With MS2, we obtain for BaV2O5(SeO3) (space group Pnma) a unit-cell volume of 683.0 Å³ and a number of formula units Z of 4.
Calculations on rock-salt aluminum arsenide with LDA yield a unit-cell volume (8 atoms) of 141.8 Å³.
With MACE-MPA-0 (machine-learned potential), we obtain for monoclinic indium germanate a unit-cell volume of 296.5 Å³ and a number of atoms in the cell of 22.
With HSE06, we obtain for indium tantalate (space group Cmcm) a unit-cell volume (Z = 4) of 358.9 Å³ and a volume per atom of 14.95 Å³.
Calculations on Ge$_9$O$_3$N$_{10}$ (space group P2$_1$/m) with r²SCAN yield a unit-cell volume of 613.8 Å³, a number of atoms in the cell of 44 and a volume per atom of 13.95 Å³.
Calculations on ZnMgGeS$_4$ (space group I-4) with r²SCAN yield a unit-cell volume of 305.2 Å³ and a number of atoms in the cell of 14.
Calculations on Ru$_2$PbBaO$_6$ (space group Imm2) with MACE-MPA-0 (machine-learned potential) yield a unit-cell volume of 263.0 Å³, a number of atoms in the cell of 20 and a volume per atom of 13.15 Å³.
Calculations on BeMg$_4$Si$_{10}$O$_{25}$ (space group P2/c) with r²SCAN yield a unit-cell volume (80 atoms) of 964.0 Å³.
Calculations on SnC (space group R3m) with PET-MAD-S 1.6+D3(BJ) (machine-learned potential) yield a unit-cell volume (hexagonal axes, Z = 15) of 477.6 Å³.
Calculations on Mn$_2$VLa (space group P-3m1) with r²SCAN yield a unit-cell volume of 428.0 Å³, a number of formula units Z of 5 and a volume per atom of 21.40 Å³.
Calculations on GaAlSc$_2$Zn$_2$O$_8$ (space group Pm) with MACE-MPA-0 (machine-learned potential) yield a unit-cell volume of 159.8 Å³ and a number of formula units Z of 1.
Calculations on VTa$_4$C$_5$ (space group R-3m) with PBE yield a unit-cell volume (hexagonal axes) of 324.6 Å³ and a number of atoms in the cell of 30.